Calculations on Sr₂MgTeO₆ [#12] with DFT-r2SCAN yield a position of the strongest Raman peak above 50 cm⁻¹ of 781 cm^-1, a scattering efficiency S of the strongest band at Raman shifts above 50 cm⁻¹ of 202.4 10⁻⁹ per cm and steradian, a combined scattering efficiency of all Raman peaks above 50 cm⁻¹ (longitudinal optical phonons omitted) of 322.9 10⁻⁹ per cm and steradian, an area of the dominant Raman line normalised to that of the whole spectrum of 63 % and a maximum phonon frequency ω_max at the Gamma point (no NAC) of 781 cm^-1.